DFT results

compound & space group & functional & conventional cell volume [Å³] & number of atoms in the cell \\
\hline
monoclinic Ti8Bi2Te & C2/m & r²SCAN & 413.6 & 22 \\